Simulation summary

formula & space group & theory & unit cell volume [Å³] & number of formula units Z \\
\hline
NiCu4Sn & F-43m, cubic & HSE06 hybrid DFT & 322.1 & 4 \\